Computed values

According to r²SCAN+U+rVV10, RbPuTiBr6 in Cc has a N_V (300 K) of 7.1e+20 cm⁻³, a splitting between the top valence band and the next same-spin band of 0.00 eV and an absolute energy difference between the majority- and minority-spin VBMs of 2.41 eV.

At the r²SCAN+rVV10 with HSE06 band edges level, As-site Se in monoclinic K3BAs2 in C2/c, no. 15 (under the most favorable growth conditions for the defect) (remark: further charges may be stable) shows a formation energy E_f of the defect with charge +1 for a Fermi level at the top of the valence band of 0.85 eV and a formation energy E_f of the defect with charge -1 for a Fermi level at the top of the valence band of 4.28 eV.

At the r²SCAN+rVV10 level, SrCaSe2 in P63/mmc shows a first-neighbor distance r(Ca–Se) of 2.97 angstrom and a first-neighbor distance r(Sr–Se) of 3.11 angstrom.

At the HSE06 level, Al on Zr's site next to Mg on Zr's site in monoclinic ZrO2 in P21/c shows a spin magnetic moment in the -3 charge state of 0 μ_B.

At the r²SCAN+rVV10 level, trigonal RbNaCeBr6 in P-31c, no. 163 shows a m_h* (ab plane) of 18 m0 and an effective hole mass along the crystallographic c axis of 8.2 m0.

According to r²SCAN+SOC, Ba8Sb3P in Amm2 has a formation energy per atom of -1.04 eV atom⁻¹.

At the r2SCAN level, tetragonal Zr2Ni9Ga in P4/mmm, no. 123 shows a plasma energy ħω_p of 2.16 eV, a r.m.s. Fermi speed of 2.23 ×10⁵ m/s, a ρ_0 × λ of 33.4 ×10⁻¹⁶ Ω m², a plasma frequency along the direction where it is lowest of 1.95 eV, a maximum plasma energy ħω_p of 2.26 eV and a resistivity × MFP along the best axis of 30.3 ×10⁻¹⁶ Ω m².

According to revTPSS, monoclinic KGaSe2 in C2/c, no. 15 has a magnetic moment per atom of 0.00 μB/atom.

According to HSE06, monoclinic CsRb2Ir3S6 in Cm, no. 8 has an atomic volume of 21.5 Å³/atom.

At the r2SCAN level, trigonal LiTlPtF6 in P-31c, no. 163 shows an average electron effective mass of 6.00 m0.

At the HSE06 level, the (01-11) surface plane of trigonal Mg3Ta6O11 in P-3m1, no. 164 (Ta4O5-terminated, with Mg beneath, from the bulk band edges) shows a surface electron affinity of 2.58 eV.

At the r2SCAN level, InC4O2F2 in P-1 (remark: doubtful: it includes the strain energy of another functional's geometry) shows a formation energy per atom of -0.87 eV atom⁻¹.

According to r2SCAN, Sr3FeN3 in P63/m (at 300 K) has a median MFP of heat-carrying phonons of 47 nm, a median v_g of heat-carrying phonons of 2.7 km s⁻¹ and a median lifetime of the phonons responsible for heat conduction of 15 ps.

At the r²SCAN+rVV10 level, YSnVS5 in P21/m shows an atomic volume of 20.9 Å³/atom.

At the r2SCAN level, vacancy-mediated Sn diffusion on the Ga sublattice in β-gallium sesquioxide (q = -2) (remark: r2SCAN's barrier changed by -0.33 eV from the smaller supercell to the larger, so it may not be converged in the cell's size; this method missed its lab check) shows a migration barrier along [0 1 0] of 2.80 eV.

At the r²SCAN+U level, Sr3ZnNiO6 in R-3c shows a highest phonon frequency ω_max of 617 cm^-1, a highest long-wavelength LO phonon frequency ω_LO of 617 cm^-1, an average phonon frequency ⟨ω⟩ of 305 cm^-1, a Θ_D from the first moment of the phonon DOS of 586 K, a widest phononic band gap of 14 cm^-1 and a zero-point energy of 56.8 meV atom⁻¹.

According to r2SCAN, the (100) surface plane of orthorhombic Sc3Co2Si3 in Cmcm, no. 63 (Sc3Co2Si3-terminated, with Sc3Co2Si3 beneath) has a surface energy per unit area of 2.13 J m-2.

At the r²SCAN+rVV10 with HSE06 band edges level, Mg-site Cr in tetragonal AgMg2AlSe4 in I-42m, no. 121 shows a no. of unpaired e⁻ (charge +2) of 2, a no. of unpaired e⁻ (charge +1) of 3, a no. of unpaired e⁻ (charge 0) of 4 and a no. of unpaired e⁻ (charge -1) of 5.

At the r²SCAN+rVV10 level, monoclinic RbKGeSeS2 in C2/m, no. 12 shows a 4p orbital population per Ge atom (occupied states) of 2.2, a 4p orbital population per Se atom (occupied states) of 4.8, an occupied Se 4p band centre relative to the VBM of -1.01 eV, a 3p orbital population per S atom (occupied states) of 4.8 and an occupied S 3p band centre relative to the VBM of -1.89 eV.

According to r2SCAN, olivine-type NaHoGeO4 (at 600 kelvin) has an intragranular κ_lat along the a axis (grain size 100 nm) of 1.7 W/(m K), a κ_L ∥ b (within one 100 nm grain) of 2.4 W/(m K) and a lattice thermal conductivity along the c axis within a single 100 nm grain of 1.8 W/(m K).

According to r2SCAN, TaFeRuPt in Pmmm has a logarithmic volume derivative of the magnetic moment of 1.17 and a modulus of hydrostatic compression of 248 GPa.

According to r2SCAN, tetragonal YbCoGa5 in P4/mmm, no. 123 has a dν/dP of the highest-wavenumber mode of 5.3 cm-1/GPa, a mode Grüneisen parameter γ of the highest optical phonon of 1.92, a minimum mode Grüneisen parameter for frequencies at or above 50 cm-1 of 1.11 and a B of 92 GPa.

At the r²SCAN+rVV10 level, U2Se3S in C2/m shows a m*_DOS (electrons) of 6.1 m0, a conduction-band effective DOS at 300 K of 3.8e+20 cm⁻³, a CB1–CB2 separation within the CBM spin channel of 0.02 eV, a hole effective mass of 5.9 m0, a m*_DOS,h of 4.8 m0 and a N_V (300 K) of 2.6e+20 cm⁻³.

According to r2SCAN, monoclinic copper antimony disulphide in C2/c, no. 15 has a calculated spin-orbit-corrected direct band-gap energy of 1.35 eV. Measurements on CuSbS2 (Pnma) find a smallest direct gap of 1.6 eV (300 K, optical absorption).